Simulation summary

* orthorhombic zirconium(IV) nitride, V$_\text{N}$ center, 4c position, (x, y, z) = (0.01, 0.25, 0.77): r²SCAN with HSE06 band edges (remark: further charges may be stable) PL band width W(300 K) for hole capture by the +2 state 0.41 eV
* CA2 (C2/c), Li$_\text{Ca}$ center: r²SCAN with HSE06 band edges free-to-bound emission linewidth at 300 K (electron capture in charge state 0) 0.77 eV
* Rb$_2$TbYO$_4$ (rubidium terbium yttrium oxide) (P$\bar{3}$m1), Zr$_\text{Y}$ center: r²SCAN with HSE06 band edges (remark: further charges may be stable) PL band width W(300 K) for hole capture by the 0 state 0.65 eV
* GeNb$_2$O$_6$ (Cc), W$_\text{Nb}$ center, position 4a, x/a = 0.33, y/b = 0.26, z/c = 0.02: r²SCAN with HSE06 band edges (remark: further charges may be stable) PL band width W(300 K) for hole capture by the 0 state 0.45 eV
* wurtzite BeO (P63mc), O vacancy: DD-RSH-CAM (remark: further charges may be stable) free-to-bound emission linewidth at 300 K (electron capture in charge state +1) 1.00 eV
* t-lanthanum niobate, Eu$_\text{La}$ center: r²SCAN with HSE06 band edges (remark: further charges may be stable) PL band width W(300 K) for hole capture by the -1 state 0.48 eV
* Li$_4$UO$_5$ (lithium uranium oxide) (I4/m), V$_\text{O}$ center, Wyckoff position 8h (0.09, 0.71, 0): r²SCAN with HSE06 band edges PL band width W(300 K) for hole capture by the +1 state 0.65 eV
* TlLaGeSe$_4$ (Pbca), Zr$_\text{La}$ center: r²SCAN+rVV10 with HSE06 band edges PL band width W(300 K) for hole capture by the 0 state 0.25 eV
* RbLiHfS3 (Cmcm), Nb on Hf's site: r²SCAN with HSE06 band edges PL band width W(300 K) for hole capture by the 0 state 0.43 eV
* CdCON2H4Cl2 (P-1), O on N's site, site 2i at 0.23 0.84 0.42: r²SCAN+rVV10 with HSE06 band edges PL band width W(300 K) for hole capture by the 0 state 0.70 eV
* Zn$_4$Se$_3$S (R3m), Ni$_\text{Zn}$ center, position 3a, x/a = 0, y/b = 0, z/c = 0.25: r²SCAN with HSE06 band edges PL band width W(300 K) for hole capture by the -1 state 0.25 eV
* wurtzite zinc telluride, Ho$_\text{Zn}$ center: r²SCAN+rVV10 with HSE06 band edges PL band width W(300 K) for hole capture by the -3 state 0.36 eV
* SrY2O4 (Fd-3m), interstitial O: r²SCAN with HSE06 band edges free-to-bound emission linewidth at 300 K (electron capture in charge state -1) 0.78 eV
* Sr$_2$Zn$_2$O$_2$SeS (P3m1), V$_\text{Zn}$ center, 1c position, (x, y, z) = (2/3, 1/3, 0.26): r²SCAN with HSE06 band edges free-to-bound emission linewidth at 300 K (electron capture in charge state -1) 0.44 eV
* pyrite-type magnesium peroxide, C$_\text{O}$ center: r²SCAN with HSE06 band edges free-to-bound emission linewidth at 300 K (electron capture in charge state -1) 0.88 eV
* LaCOB (Cm), Ca$_\text{La}$ center: r²SCAN with HSE06 band edges (remark: further charges may be stable) free-to-bound emission linewidth at 300 K (electron capture in charge state 0) 0.78 eV
* ilmenite zinc metastannate, V$_\text{O}$ center: r²SCAN with HSE06 band edges (remark: further charges may be stable) PL band width W(300 K) for hole capture by the +1 state 0.63 eV
* epsilon-gallium(II) selenide, I$_\text{Se}$ center, 2g (0, 0, 0.35): r²SCAN+rVV10 with HSE06 band edges PL band width W(300 K) for hole capture by the 0 state 0.46 eV
* SrLaAsSe (R3m), V$_\text{As}$ center: r²SCAN+rVV10 with HSE06 band edges (remark: further charges may be stable) free-to-bound emission linewidth at 300 K (electron capture in charge state +3) 0.32 eV
* 4H-silicon carbide, Mo$_\text{C}$ center, Wyckoff position 2b at (1/3, 2/3, 0.44): DD-RSH-CAM (remark: further charges may be stable) PL band width W(300 K) for hole capture by the 0 state 0.37 eV
* lithium hexatitanate (C2/m), V$_\text{O}$ center, atomic position 4i: 0.16, 0, 0.9: r²SCAN with HSE06 band edges (remark: further charges may be stable) PL band width W(300 K) for hole capture by the +1 state 0.69 eV
* potassium triniobate (Cmcm), F$_\text{O}$ center, Wyckoff site 8f, x = 0, y = 0.43, z = 0.56: r²SCAN with HSE06 band edges (remark: further charges may be stable) PL band width W(300 K) for hole capture by the 0 state 0.66 eV
* GaAlP$_2$ (gallium aluminum phosphide) (P$\bar{4}$m2), P$_\text{Ga}$ center: r²SCAN with HSE06 band edges free-to-bound emission linewidth at 300 K (electron capture in charge state +2) 0.31 eV
* Ag$_2$BeGeS$_4$ (I$\bar{4}$), Ge$_\text{S}$ center: r²SCAN with HSE06 band edges PL band width W(300 K) for hole capture by the -1 state 0.25 eV